DFT results

HfZrTiNi3PdAs4 (Pm) | r²SCAN | field gradient Vzz (Hf): -8.78 ×10²¹ V/m² | field gradient's asymmetry (Hf): 0.20 | quadrupole coupling size (Hf): 716 MHz | highest NQR line (Hf): 153 MHz | field gradient Vzz (Zr): 5.65 ×10²¹ V/m² | field gradient's asymmetry (Zr): 0.91
MgMnPt4Al2 (R-3m) | r²SCAN | field gradient Vzz (Al): 0.05 ×10²¹ V/m² | field gradient's asymmetry (Al): 0.00 | quadrupole coupling size (Al): 0.181 MHz | highest NQR line (Al): 0.054 MHz
LiSr2US5 (Cmc21) | r²SCAN | field gradient Vzz (Li): -0.155 ×10²¹ V/m² | field gradient's asymmetry (Li): 0.99 | quadrupole coupling size (Li): 0.150 MHz | highest NQR line (Li): 0.086 MHz
Mn5Al (C2/m) | r²SCAN | field gradient Vzz (Al): -0.90 ×10²¹ V/m² | field gradient's asymmetry (Al): 0.14 | quadrupole coupling size (Al): 3.18 MHz | highest NQR line (Al): 0.949 MHz
BaAg4In2 (I4/mcm) | r²SCAN | field gradient Vzz (In): -9.02 ×10²¹ V/m² | field gradient's asymmetry (In): 0.09 | quadrupole coupling size (In): 168 MHz | highest NQR line (In): 28.1 MHz
Sc2MgCoC (P4/mmm) | r²SCAN | field gradient Vzz (Sc): -6.80 ×10²¹ V/m² | field gradient's asymmetry (Sc): 0.52 | quadrupole coupling size (Sc): 36.2 MHz | highest NQR line (Sc): 7.53 MHz | field gradient Vzz (Mg): -1.18 ×10²¹ V/m² | field gradient's asymmetry (Mg): 0.00
AgAuSb4 (P21/c) | r2SCAN+rVV10 | field gradient Vzz (Ag): 0.55 ×10²¹ V/m²
Ca2PaRh2 (C2/c) | r²SCAN | field gradient Vzz (Ca): -3.02 ×10²¹ V/m² | field gradient's asymmetry (Ca): 0.53 | quadrupole coupling size (Ca): 2.98 MHz | highest NQR line (Ca): 0.620 MHz | field gradient Vzz (Rh): 10.2 ×10²¹ V/m² | field gradient's asymmetry (Rh): 0.83
NbV3C2As2 (P3m1) | r²SCAN | field gradient Vzz (Nb): 2.71 ×10²¹ V/m² | field gradient's asymmetry (Nb): 0.00 | quadrupole coupling size (Nb): 21.0 MHz | highest NQR line (Nb): 3.49 MHz
CsYW2O8 (P-3m1) | r²SCAN | field gradient Vzz (Cs): -4.27 ×10²¹ V/m² | field gradient's asymmetry (Cs): 0.00 | quadrupole coupling size (Cs): 0.354 MHz | highest NQR line (Cs): 0.076 MHz | field gradient Vzz (Y): -3.07 ×10²¹ V/m² | field gradient's asymmetry (Y): 0.00
ZrNiZn11 (C2/m) | r²SCAN | field gradient Vzz (Zr): -2.61 ×10²¹ V/m² | field gradient's asymmetry (Zr): 0.09 | quadrupole coupling size (Zr): 11.1 MHz | highest NQR line (Zr): 3.33 MHz | field gradient Vzz (Ni): 1.43 ×10²¹ V/m² | field gradient's asymmetry (Ni): 0.08
PdAu2Sn2 (C2/c) | r²SCAN | field gradient Vzz (Pd): 3.50 ×10²¹ V/m² | field gradient's asymmetry (Pd): 0.55 | quadrupole coupling size (Pd): 55.9 MHz | highest NQR line (Pd): 15.9 MHz | field gradient Vzz (Sn): 9.41 ×10²¹ V/m² | field gradient's asymmetry (Sn): 0.57
C18H14N4OS (P21) | r2SCAN+rVV10 | field gradient Vzz (O): -14.6 ×10²¹ V/m² | field gradient's asymmetry (O): 0.20 | quadrupole coupling size (O): 9.02 MHz | highest NQR line (O): 2.69 MHz | field gradient Vzz (S): -21.4 ×10²¹ V/m² | field gradient's asymmetry (S): 0.69
SrIr2GaGe (P4/nmm) | r²SCAN | field gradient Vzz (Sr): 1.52 ×10²¹ V/m² | field gradient's asymmetry (Sr): 0.00 | quadrupole coupling size (Sr): 11.2 MHz | highest NQR line (Sr): 1.87 MHz | field gradient Vzz (Ga): -1.24 ×10²¹ V/m² | field gradient's asymmetry (Ga): 0.00
Y2NiC4 (Ibam) | r²SCAN | field gradient Vzz (Y): -2.29 ×10²¹ V/m² | field gradient's asymmetry (Y): 0.75 | field gradient Vzz (Ni): 1.37 ×10²¹ V/m² | field gradient's asymmetry (Ni): 0.03 | quadrupole coupling size (Ni): 5.38 MHz | highest NQR line (Ni): 2.69 MHz
BaBi6O4(AsO4)4 (P-1) | r²SCAN | field gradient Vzz (Ba): 8.14 ×10²¹ V/m² | field gradient's asymmetry (Ba): 0.64 | quadrupole coupling size (Ba): 46.5 MHz | highest NQR line (Ba): 24.7 MHz
LaCoGeSi2 (I4mm) | r²SCAN | field gradient Vzz (La): 1.20 ×10²¹ V/m² | field gradient's asymmetry (La): 0.00 | quadrupole coupling size (La): 5.97 MHz | highest NQR line (La): 1.28 MHz | field gradient Vzz (Co): -1.85 ×10²¹ V/m² | field gradient's asymmetry (Co): 0.00
CaIr6In6 (Immm) | r²SCAN | field gradient Vzz (Ca): -0.39 ×10²¹ V/m² | field gradient's asymmetry (Ca): 0.32 | quadrupole coupling size (Ca): 0.387 MHz | highest NQR line (Ca): 0.082 MHz
Mg3FeAl9Si5 (P-62m) | r²SCAN | field gradient Vzz (Mg): -0.25 ×10²¹ V/m² | field gradient's asymmetry (Mg): 0.70 | quadrupole coupling size (Mg): 1.20 MHz | highest NQR line (Mg): 0.334 MHz | field gradient Vzz (Fe): 0.71 ×10²¹ V/m² | field gradient's asymmetry (Fe): 0.00
Y3AsTe3 (P63/m) | r2SCAN+rVV10 | field gradient Vzz (Y): -2.60 ×10²¹ V/m² | field gradient's asymmetry (Y): 0.96 | field gradient Vzz (As): 4.47 ×10²¹ V/m² | field gradient's asymmetry (As): 0.00 | quadrupole coupling size (As): 33.6 MHz | highest NQR line (As): 16.8 MHz
Pd2MnAl (P4/mmm) | r²SCAN | field gradient Vzz (Pd): 2.45 ×10²¹ V/m² | field gradient's asymmetry (Pd): 0.00 | quadrupole coupling size (Pd): 39.1 MHz | highest NQR line (Pd): 11.7 MHz | field gradient Vzz (Mn): -2.29 ×10²¹ V/m² | field gradient's asymmetry (Mn): 0.00
ScRu2Sn2 (Pmmn) | r²SCAN | field gradient Vzz (Sc): 2.38 ×10²¹ V/m² | field gradient's asymmetry (Sc): 0.40 | quadrupole coupling size (Sc): 12.7 MHz | highest NQR line (Sc): 2.67 MHz
PbLaFe2O6 (Imm2) | r2SCAN+U | field gradient Vzz (Pb): -5.92 ×10²¹ V/m² | field gradient's asymmetry (Pb): 0.24 | field gradient Vzz (La): -6.03 ×10²¹ V/m² | field gradient's asymmetry (La): 0.62 | quadrupole coupling size (La): 30.0 MHz | highest NQR line (La): 6.17 MHz
NbV2C (Cmcm) | r²SCAN | field gradient Vzz (Nb): -5.98 ×10²¹ V/m² | field gradient's asymmetry (Nb): 0.56 | quadrupole coupling size (Nb): 46.3 MHz | highest NQR line (Nb): 7.51 MHz | field gradient Vzz (V): 1.84 ×10²¹ V/m² | field gradient's asymmetry (V): 0.84
Cu3CrS4 (P-43m) | r²SCAN | field gradient Vzz (Cu): -2.75 ×10²¹ V/m² | field gradient's asymmetry (Cu): 0.00 | quadrupole coupling size (Cu): 14.7 MHz | highest NQR line (Cu): 7.33 MHz | field gradient Vzz (Cr): 0.00 ×10²¹ V/m² | field gradient Vzz (S): -0.32 ×10²¹ V/m²
Ba2Rh2Sn3 (C2/m) | r²SCAN | field gradient Vzz (Ba): -17.9 ×10²¹ V/m² | field gradient's asymmetry (Ba): 0.40 | quadrupole coupling size (Ba): 102 MHz | highest NQR line (Ba): 52.3 MHz | field gradient Vzz (Rh): 3.80 ×10²¹ V/m² | field gradient's asymmetry (Rh): 0.56
HfTiZnC (R3m) | r²SCAN | field gradient Vzz (Hf): 13.7 ×10²¹ V/m² | field gradient's asymmetry (Hf): 0.00 | quadrupole coupling size (Hf): 1113 MHz | highest NQR line (Hf): 238 MHz | field gradient Vzz (Ti): 2.82 ×10²¹ V/m² | field gradient's asymmetry (Ti): 0.00
Ba7Zr(BO3)6 (R-3) | r²SCAN | field gradient Vzz (Zr): 2.63 ×10²¹ V/m² | field gradient's asymmetry (Zr): 0.00 | quadrupole coupling size (Zr): 11.2 MHz | highest NQR line (Zr): 3.36 MHz | field gradient Vzz (B): 2.58 ×10²¹ V/m² | field gradient's asymmetry (B): 0.37
Pd2TiAl (P4/mmm) | r²SCAN | field gradient Vzz (Ti): 0.33 ×10²¹ V/m² | field gradient's asymmetry (Ti): 0.00 | quadrupole coupling size (Ti): 2.00 MHz | highest NQR line (Ti): 0.428 MHz | field gradient Vzz (Al): -0.03 ×10²¹ V/m²
Sr2Rh4BiAs3 (P-4m2) | r²SCAN | field gradient Vzz (Sr): 2.15 ×10²¹ V/m² | field gradient's asymmetry (Sr): 0.27 | quadrupole coupling size (Sr): 15.9 MHz | highest NQR line (Sr): 2.63 MHz | field gradient Vzz (Bi): -54.7 ×10²¹ V/m² | field gradient's asymmetry (Bi): 0.00
CeCu6O8Br (Fm-3m) | r²SCAN | field gradient Vzz (Cu): -6.29 ×10²¹ V/m² | field gradient's asymmetry (Cu): 0.03 | quadrupole coupling size (Cu): 33.4 MHz | highest NQR line (Cu): 16.7 MHz | field gradient Vzz (O): -9.59 ×10²¹ V/m² | field gradient's asymmetry (O): 0.14
Mg3Pt12Ga (P4/mmm) | r²SCAN | field gradient Vzz (Ga): -0.31 ×10²¹ V/m² | field gradient's asymmetry (Ga): 0.00 | quadrupole coupling size (Ga): 1.29 MHz | highest NQR line (Ga): 0.645 MHz